First-principles data

Task: estimate the r²SCAN + SOC result for holes in Tc2P3 (C2/m) (remark: The undoped crystal's own electrons and holes change the coefficient by 10 μV/K or more up to 10²¹ per cm³ at 300 K, up to 10²¹ at 600 K and up to 10²¹ at 900 K, and the second set's often at heavier doping and lower temperature too. Those values hang on the overlap, and on giving electrons and holes the same relaxation time. r2SCAN can close a real gap. HSE06 gives these bands no gap).
Answer: maximum S²σ/τ at 300 K 0.92 ×10¹⁰ W/(m K² s), maximum S²σ/τ at 600 K 0.94 ×10¹⁰ W/(m K² s) and maximum S²σ/τ at 900 K 0.69 ×10¹⁰ W/(m K² s)

Task: estimate the r²SCAN + SOC result for holes in ordered Mg0.2Hg0.8Se (I-4m2) (remark: The undoped crystal's own electrons and holes change the coefficient by 10 μV/K or more up to 10¹⁹ per cm³ at 300 K, up to 10²⁰ at 600 K and up to 10²⁰ at 900 K, and the second set's often at heavier doping and lower temperature too. Those values, of which some even have their sign reversed, hang on the gap, and on giving electrons and holes the same relaxation time. r2SCAN can close a real gap. HSE06 gives these bands a gap of 0.32 eV).
Answer: maximum S²σ/τ at 300 K 4.8 ×10¹⁰ W/(m K² s), maximum S²σ/τ at 600 K 16 ×10¹⁰ W/(m K² s) and maximum S²σ/τ at 900 K 32 ×10¹⁰ W/(m K² s)

Task: estimate the r²SCAN + SOC result for holes in KAs4O6I (P6/mmm).
Answer: maximum S²σ/τ at 300 K 16 ×10¹⁰ W/(m K² s), maximum S²σ/τ at 600 K 31 ×10¹⁰ W/(m K² s) and maximum S²σ/τ at 900 K 39 ×10¹⁰ W/(m K² s)

Task: estimate the HSE06 + SOC result for conduction-band electrons in cubic CdSe (F-43m).
Answer: maximum S²σ/τ at 300 K 1.3 ×10¹⁰ W/(m K² s), maximum S²σ/τ at 600 K 3.6 ×10¹⁰ W/(m K² s) and maximum S²σ/τ at 900 K 6.5 ×10¹⁰ W/(m K² s)

Q: What does HSE06 + SOC give for conduction-band electrons in BeZnSe2 (I-42d)?
A: The maximum power factor per unit relaxation time (PF/τ) for Seebeck magnitudes ≥ 100 μV/K at 300 K is 4.8 ×10¹⁰ W/(m K² s) and the maximum power factor per unit relaxation time (PF/τ) for Seebeck magnitudes ≥ 100 μV/K at 600 K is 26 ×10¹⁰ W/(m K² s).

Task: estimate the r²SCAN + SOC result for holes in Ca4SnSe5 (C2/m).
Answer: maximum S²σ/τ at 300 K 7.9 ×10¹⁰ W/(m K² s), maximum S²σ/τ at 600 K 15 ×10¹⁰ W/(m K² s) and maximum S²σ/τ at 900 K 17 ×10¹⁰ W/(m K² s)

Q: What does HSE06 + SOC give for electrons in Mg2ScNbN4 (P2/m)?
A: The maximum power factor per unit relaxation time (PF/τ) for Seebeck magnitudes ≥ 100 μV/K at 600 K is 10 ×10¹⁰ W/(m K² s) and the maximum power factor per unit relaxation time (PF/τ) for Seebeck magnitudes ≥ 100 μV/K at 900 K is 22 ×10¹⁰ W/(m K² s).

Q: What does HSE06 + SOC give for electrons in BaLu2O4 (Fd-3m)?
A: The maximum S²σ/τ at 300 K is 2.6 ×10¹⁰ W/(m K² s), the maximum S²σ/τ at 600 K is 7.2 ×10¹⁰ W/(m K² s) and the maximum S²σ/τ at 900 K is 13 ×10¹⁰ W/(m K² s).

Task: estimate the r²SCAN + SOC result for holes in ScBiBa2O6 (Fm-3m).
Answer: maximum S²σ/τ at 300 K 34 ×10¹⁰ W/(m K² s), maximum S²σ/τ at 600 K 56 ×10¹⁰ W/(m K² s) and maximum S²σ/τ at 900 K 69 ×10¹⁰ W/(m K² s)

Q: What does HSE06 + SOC give for holes in hexagonal TiBaSe3?
A: The maximum power factor per unit relaxation time (PF/τ) for Seebeck magnitudes ≥ 100 μV/K at 300 K is 8.2 ×10¹⁰ W/(m K² s).

Q: What does HSE06 + SOC give for holes in AuPb2I7 (P-1)?
A: The maximum S²σ/τ at 300 K is 11 ×10¹⁰ W/(m K² s), the maximum S²σ/τ at 600 K is 23 ×10¹⁰ W/(m K² s) and the maximum S²σ/τ at 900 K is 29 ×10¹⁰ W/(m K² s).

Q: What does r²SCAN + SOC give for conduction-band electrons in CaO2 (Immm)?
A: The maximum power factor per unit relaxation time (PF/τ) for Seebeck magnitudes ≥ 100 μV/K at 300 K is 17 ×10¹⁰ W/(m K² s).

Task: estimate the r²SCAN + SOC result for holes in SnLaSbO6 (P312).
Answer: maximum S²σ/τ at 300 K 25 ×10¹⁰ W/(m K² s), maximum S²σ/τ at 600 K 28 ×10¹⁰ W/(m K² s) and maximum S²σ/τ at 900 K 26 ×10¹⁰ W/(m K² s)

Q: What does r²SCAN + SOC give for conduction-band electrons in MgBi2Se4 (R-3m) (remark: The undoped crystal's own electrons and holes change the coefficient by 10 μV/K or more up to 10¹⁸ per cm³ at 600 K and up to 10¹⁹ at 900 K, and the second set's often at heavier doping and lower temperature too. Those values hang on the gap, and on giving electrons and holes the same relaxation time. r2SCAN usually makes a gap too narrow. HSE06 gives these bands a gap of 0.51 eV)?
A: The maximum S²σ/τ at 300 K is 2.5 ×10¹⁰ W/(m K² s), the maximum S²σ/τ at 600 K is 8.0 ×10¹⁰ W/(m K² s) and the maximum S²σ/τ at 900 K is 15 ×10¹⁰ W/(m K² s).

Q: What does r²SCAN + SOC give for holes in Ba6SrZrB6O18 (R-3) (remark: The holes are so heavy that they may hop rather than move in bands, which the calculation assumes)?
A: The maximum S²σ/τ at 300 K is 7.5 ×10¹⁰ W/(m K² s), the maximum S²σ/τ at 600 K is 7.7 ×10¹⁰ W/(m K² s) and the maximum S²σ/τ at 900 K is 7.5 ×10¹⁰ W/(m K² s).

Q: What does HSE06 + SOC give for conduction-band electrons in In2GeS (I-42d)?
A: The maximum S²σ/τ at 300 K is 0.90 ×10¹⁰ W/(m K² s), the maximum S²σ/τ at 600 K is 2.5 ×10¹⁰ W/(m K² s) and the maximum S²σ/τ at 900 K is 4.6 ×10¹⁰ W/(m K² s).